Within PBE0, cubic sodium chlorate is found to have a unit cell volume of 289.8 Å³, a number of formula units Z of 4 and a volume per atom of 14.49 Å³.
Within PET-OMat-S (machine-learned potential), cubic Li9NTe3 [#221] is found to have a unit cell volume (13 atoms) of 225.8 Å³.
Within GGA-PBEsol, Ti2TaFe [P4/mmm] is found to have a unit cell volume (Z = 1) of 58.89 Å³ and a volume per atom of 14.72 Å³.
monoclinic CaPu2I6 [#12] was studied in r²SCAN+rVV10, where its unit cell volume (Z = 2) equals 730.4 Å³.